Sr2MnO4 (I4/mmm) by derived from harmonic phonons (r2SCAN+U, with PBE+U's Born charges) -> harmonic heat capacity per volume at 298 K by r2SCAN+U 2.62 MJ/(m³·K)
spinel Co2O4Zn by r2SCAN+U -> harmonic heat capacity per volume at 298 K by r2SCAN+U 3.00 MJ/(m³·K)